Computed values

Calculations on orthorhombic GaVSiO₅ in Pnma with r2SCAN yield a cell volume (Z = 4) of 366.7 Å³ and a volume per atom of 11.46 Å³.
With r2SCAN+rVV10, we obtain for triclinic La₄Ga₃FeO₁₂ in P1̄ a unit-cell volume of 236.3 Å³, a number of atoms in the cell of 20 and a volume per atom of 11.82 Å³.
With r2SCAN, we obtain for SrIn2O4 in Ama2 a cell volume V of 493.1 Å³ and a number of atoms in the cell of 28.
Calculations on tetragonal In₂PSb in P4̄m2 with LDA yield a volume of the unit cell of 232.0 Å³ and a number of atoms in the cell of 8.
With HSE06, we obtain for Li3Fe(O2)3 in P6322 a cell volume (Z = 2) of 194.2 Å³.
Calculations on HfSnSe4 in Cmmm with LDA yield a unit-cell volume of 309.3 Å³ and a number of formula units Z of 2.
Calculations on 21R-SiC with LDA yield a volume of the unit cell (hexagonal axes, 42 atoms) of 423.1 Å³.
Calculations on orthorhombic W₂MoGe₂Si₄ in Fmm2 with PBEsol yield a volume of the unit cell of 500.3 Å³ and a number of formula units Z of 4.
With HSE06, we obtain for GaAl3O6 in R-3 a unit-cell volume (hexagonal axes) of 525.0 Å³ and a number of atoms in the cell of 60.
Calculations on InAlAsP in Pmm2 with PBEsol yield a volume of the conventional unit cell (4 atoms) of 97.61 Å³ and a volume per atom of 24.40 Å³.
With LDA, we obtain for trigonal ScB₂As₃ in P3̄m1 a volume of the unit cell (12 atoms) of 183.5 Å³ and a volume per atom of 15.29 Å³.
With PBEsol, we obtain for tetragonal Re₃Pb in P4mm a unit-cell volume of 70.16 Å³, a number of formula units Z of 1 and a volume per atom of 17.54 Å³.